{"compound": "orthorhombic Sr₃In₄Pb", "space_group": "Cmcm", "method": "PBEsol", "unit cell volume [Å³]": 977.3, "number of atoms in the cell": 32}
{"compound": "Co3Rh2", "space_group": "Immm", "method": "r2SCAN", "volume of the conventional unit cell [Å³]": 123.9, "number of atoms in the cell": 10}
{"compound": "tetragonal Zn₂ScPd₃", "space_group": "P4/mmm", "method": "r2SCAN", "conventional cell volume [Å³]": 91.73, "number of formula units Z": 1}
{"compound": "orthorhombic LaCoAl₂", "space_group": "Cmmm", "method": "PBEsol", "unit cell volume (16 atoms) [Å³]": 316.2, "volume per atom [Å³]": 19.76}
{"compound": "monoclinic Rb₂BaZn₂S₄", "space_group": "C2/m", "method": "PBEsol", "unit-cell volume (Z = 2) [Å³]": 507.0}
{"compound": "TaWB2", "space_group": "I41md", "method": "r2SCAN", "cell volume V (16 atoms) [Å³]": 172.0}
{"compound": "tetragonal Cd₅Se₄Te", "space_group": "I-4m2", "method": "PBEsol+D3(BJ)", "unit cell volume [Å³]": 568.6, "number of formula units Z": 2}
{"compound": "Zn2InNO2", "space_group": "Cmc21", "method": "vdW-DF-cx", "volume of the conventional unit cell (Z = 4) [Å³]": 318.4, "volume per atom [Å³]": 13.27}
{"compound": "orthorhombic ordered Ga₀.₄Al₀.₆P₀.₆As₀.₄", "space_group": "Imm2", "method": "PET-MAD-S 1.6 (machine-learned potential)", "cell volume (20 atoms) [Å³]": 427.2, "volume per atom [Å³]": 21.36}
{"compound": "tetragonal TaTeF₂", "space_group": "P4/mmm", "method": "SevenNet-l3i5 (machine-learned potential)", "unit cell volume [Å³]": 91.52, "number of atoms in the cell": 4}
{"compound": "orthorhombic TiVSiGe", "space_group": "Cmm2", "method": "PET-OMAD-S (machine-learned potential)", "unit cell volume [Å³]": 112.6, "number of atoms in the cell": 8}
{"compound": "tetragonal Nb₅In", "space_group": "P4/mmm", "method": "r2SCAN", "unit cell volume (6 atoms) [Å³]": 111.5}
{"compound": "tetragonal antimonyl iodide (SbOI)", "space_group": "P4/nmm", "method": "PET-OMat-S+D3(BJ) (machine-learned potential)", "unit cell volume [Å³]": 134.3, "number of atoms in the cell": 6}
{"compound": "CaLa4Zn", "space_group": "P4/mmm", "method": "r2SCAN", "unit cell volume [Å³]": 212.4, "number of formula units Z": 1, "volume per atom [Å³]": 35.40}
{"compound": "tetragonal La₂NiZnC", "space_group": "P4/mmm", "method": "HSE06", "conventional cell volume (5 atoms) [Å³]": 105.9}
{"compound": "orthorhombic Cs₃TlTe₄", "space_group": "Immm", "method": "r2SCAN+rVV10", "unit-cell volume [Å³]": 801.0, "number of formula units Z": 2}